Compound, Space group, Case, Theory, Remark, Thermopower at room temperature for a doping level of 1e+18 cm⁻³ [μV K⁻¹], Thermopower at room temperature for a doping level of 1e+19 cm⁻³ [μV K⁻¹], Thermopower at room temperature for a doping level of 1e+20 cm⁻³ [μV K⁻¹], Thermopower at room temperature for a doping level of 1e+21 cm⁻³ [μV K⁻¹]
orthorhombic BaF₂, -, hole-type charge carriers, r2SCAN + SOC, "The holes are so heavy that they may hop rather than move in bands, which the calculation assumes", 762, 564, 369, 191
Ba6 Bi1 P3, P2₁/m, hole-type charge carriers, HSE06 + SOC, -, 493, 298, 123, 6
Cd1 Cu2 Ge1 S1 Te3, Cm, hole-type charge carriers, r2SCAN + SOC, "The undoped crystal's own electrons and holes change the coefficient by 10 μV/K or more up to 10¹⁸ per cm³ at 300 K, up to 10¹⁹ at 600 K and up to 10²⁰ at 900 K, and the second set's often at heavier doping and lower temperature too. Those values, of which some even have their sign reversed, hang on the gap, and on giving electrons and holes the same relaxation time. r2SCAN usually makes a gap too narrow. HSE06 gives these bands a gap of 0.66 eV", 295, 206, 93, 46
rock-salt SrSe, Fm-3m, electron transport, r2SCAN + SOC, -, -490, -295, -121, -30